Calculated properties

Task: estimate the CCSD(T) embedded in RPA+ result for interstitial Pd diffusion in silicon (Si) (q=0).
Answer: 3D migration barrier 0.20 eV

Task: estimate the HSE06 result for interstitial Br diffusion in titanium dioxide (TiO2) (#141) (anatase, q=+1).
Answer: 3D migration barrier 0.94 eV

Q: What does r2SCAN give for interstitial In diffusion in yttrium oxide (Y2O3) (#206) (bixbyite, q=+3)?
A: The 3D migration barrier is 1.51 eV.

Q: What does HSE06 on a learned potential's paths give for interstitial Mg diffusion in MgCdTe2 (magnesium cadmium telluride) (#160) (ion charge: 2, path: the easiest)?
A: The migration energy is 0.74 eV.

Q: What does HSE06 on a learned potential's paths give for Ca migration by the vacancy mechanism in Ca4EuO(BO3)3 (Cm) (charge: 2, path: the easiest)?
A: The migration energy is 0.72 eV.

Task: estimate the HSE06 result for interstitial Ti diffusion in indium phosphide (InP) (q=+4).
Answer: 3D migration barrier 2.29 eV

Task: estimate the RPA+ on r2SCAN's orbitals result for interstitial Ge diffusion in zirconia (ZrO2) (monoclinic, q=+4) (remark: this method missed its lab check).
Answer: migration energy barrier E_m within the (1 0 0) plane 2.73 eV

Q: What does RPA+ on HSE06's orbitals give for migration of the Ge(Al)–V(Al) pair in alumina (Al2O3) (corundum, q=-2) (remark: this method missed its lab check)?
A: The migration energy barrier E_m within the (0 0 1) plane is 2.42 eV.

Q: What does RPA+ on HSE06's orbitals give for interstitial F diffusion in hafnium silicate (HfSiO4) (zircon-type, q=+1) (remark: this method missed its lab check)?
A: The migration energy barrier in the [1 0 0] direction is 1.95 eV.

Task: estimate the RPA+ on r2SCAN's orbitals result for interstitial S diffusion in zinc oxide (ZnO) (q=+2) (remark: this method missed its lab check).
Answer: migration energy barrier E_m within the (0 0 1) plane 1.00 eV

Task: estimate the HSE06 result for B migration by the interstitial mechanism in C (diamond-cubic, charge -1, unpaired electrons: 2).
Answer: 3D migration barrier 4.07 eV

Q: What does CCSD(T) embedded in RPA+ give for interstitial W diffusion in aluminum nitride (AlN) (q=+2, unpaired electrons: 2) (remark: this method missed its lab check)?
A: The migration energy barrier E_m within the (0 0 1) plane is 2.22 eV.

Q: What does r2SCAN on a learned potential's paths give for migration of the Zn vacancy in zinc diarsenide (ZnAs2) (#14) (path: the easiest)?
A: The migration energy is 1.27 eV.

Task: estimate the r2SCAN result for interstitial S diffusion in germanium (Ge) (q=0).
Answer: 3D migration barrier 1.43 eV

Task: estimate the r2SCAN on a learned potential's paths result for migration of the Ba vacancy in benitoite-type BaSi4O9 (ion charge: 2, path: the easiest).
Answer: migration energy 2.09 eV

Task: estimate the HSE06 result for migration of the O(F)–V(F) pair in calcium fluoride (CaF2) (#225) (fluorite-type, q=0).
Answer: 3D migration barrier 1.03 eV and highest transition-state energy among solute hops 1.03 eV

Task: estimate the RPA+ on HSE06's orbitals result for interstitial Cl diffusion in lanthanum aluminate (LaAlO3) (rhombohedral, q=+1) (remark: this method missed its lab check).
Answer: 3D migration barrier 1.94 eV

Q: What does RPA+ on r2SCAN's orbitals give for interstitial Ti diffusion in gallium oxide (Ga2O3) (β-phase, q=+2) (remark: In r2SCAN a form with the displaced host atom further from the guest, or the host further rearranged, lies up to 0.2 eV below the lowest compact form; In r2SCAN, at the highest saddle, a mostly filled level lies 0.21 eV above the host's conduction edge, so with that method's gap the defect may not hold this charge there; The program warned of excitonic_instability at the lowest form or on the highest hop, so an electronic state may not be the lowest; At the highest saddle the closed shell isn't the lowest electronic state; r2SCAN's gap at that k-point is only 0.15 eV in one structure, and the RPA is unsure at small gaps; r2SCAN's own value at that k-point differs by 0.39 eV from that with the cell's usual sampling, so the defect's levels disperse or its state differs; this method missed its lab check)?
A: The migration energy barrier in the [0 0 1] direction is 1.38 eV.

Task: estimate the r2SCAN on a learned potential's paths result for interstitial La diffusion in La5Nb2O12 (lanthanum niobium oxide) (#12) (ion charge: 3, path: the easiest).
Answer: migration energy 1.91 eV

Task: estimate the RPA+ on r2SCAN's orbitals result for migration of the Y vacancy in yttrium fluoride (YF3) (orthorhombic, q=-3) (remark: not checked against measurements).
Answer: single-hop diffusion barrier at the shortest hop distance of 3.59 Å 2.89 eV

Task: estimate the r2SCAN result for migration of the P(Si)–V(Si) pair in silicon carbide (SiC) (#186) (4H, q=+1) (remark: The program warned of excitonic_instability at the lowest form or on the highest hop, so an electronic state may not be the lowest; At the highest saddle the closed shell isn't the lowest electronic state; If the spin changes on the way, to 2 unpaired electrons, the barrier in r2SCAN could be as low as 5.53 eV; If the spin changes on the way, to 2 unpaired electrons, the barrier in HSE06 could be as low as 6.24 eV).
Answer: 2D migration barrier in the (0 0 1) plane 6.10 eV, highest transition-state energy among solute hops 6.10 eV and upper bound on the 3D migration barrier 6.79 eV

Q: What does HSE06 on a learned potential's paths give for migration of the Te vacancy in rhombohedral GST124 (ion charge: -2, path: the easiest)?
A: The migration energy is 1.13 eV.

Task: estimate the HSE06 on a learned potential's paths result for migration of the Al vacancy in Al2(CN2)3 (#167) (ion charge: 3, path: the easiest).
Answer: migration energy 1.71 eV

Task: estimate the HSE06 result for interstitial F diffusion in zinc telluride (ZnTe) (q=-1).
Answer: 3D migration barrier 0.89 eV

Task: estimate the r2SCAN result for Al migration by the vacancy mechanism in HfO2 (polar orthorhombic, on Hf's site, paired with a vacancy of Hf, charge -5) (remark: The guest and the vacancy have formal charges of one sign, so they may repel, and be kept together only by the definition; this method missed its lab check).
Answer: migration energy barrier in the [0 0 1] direction 2.27 eV

Q: What does RPA+ on HSE06's orbitals give for Na migration by the interstitial mechanism in Sc2O3 (bixbyite, charge +1) (remark: this method missed its lab check)?
A: The 3D migration barrier is 1.63 eV.

Q: What does r2SCAN give for Fe migration by the interstitial mechanism in AlAs (F-43m) (zinc-blende, charge +1, unpaired electrons: 3)?
A: The 3D migration barrier is 0.59 eV.

Q: What does r2SCAN give for interstitial H diffusion in cadmium telluride (CdTe) (q=+1) (remark: this method missed its lab check)?
A: The 3D migration barrier is 0.55 eV.

Task: estimate the RPA+ on HSE06's orbitals result for Be migration by the interstitial mechanism in BN (zinc-blende, charge +2) (remark: this method missed its lab check).
Answer: 3D migration barrier 1.97 eV

Q: What does r2SCAN on a learned potential's paths give for migration of the Mn vacancy in Mn2CoGe (manganese cobalt germanide) (#44) (path: the easiest)?
A: The migration energy is 0.79 eV.

Task: estimate the r2SCAN result for migration of the Sr vacancy in strontium titanate (SrTiO3) (tetragonal, q=-2) (remark: In 80 sites r2SCAN's value is 4.28 eV, so it may not be converged with the cell's size; not checked against measurements).
Answer: activation energy for one hop over the second-shortest distance (3.91 Å) 4.08 eV

Task: estimate the HSE06 result for Pt migration by the interstitial mechanism in La2O3 (P-3m1) (hexagonal, charge 0).
Answer: 2D migration barrier in the (0 0 1) plane 1.13 eV